Simulation summary

Mg4IrMn (I422, #97) by LAK -> mean density of states in a window of roughly ±0.4 eV centred on E_F 0.485 states/eV per atom, spin polarization near the Fermi level -33.81 %, max. atomic spin moment m_s 4.047 μB
CsMoO2(NO3)3 (C2) by r2SCAN meta-GGA -> m_e* (DOS) 12 m0, electron effective density of states (Nc) at 300 K 1e+21 cm⁻³, energy separation between the two lowest conduction bands 0.01 eV, DOS effective mass m*_DOS (holes) 21 m0, effective density of states at the valence band edge at 300 K 2.4e+21 cm⁻³, energy offset between the first and second valence bands 0.00 eV
Rb2Pt3Te4 (Fmmm, #69) by PET-MAD-S 1.6 (machine-learned potential) (remark: without LO-TO splitting) -> highest phonon wavenumber at q = 0 (without LO–TO splitting) 189 cm^-1
Fe2GeO4 (I4_1/a, #88) by r²SCAN+U -> m_h* along c 36 m0